DFT results

Q: What does DFT-HSE06 give for hexagonal disodium diselenide (space group P6₃/mmc)?
A: The unit cell volume is 205.4 Å³ and the number of atoms in the cell is 8.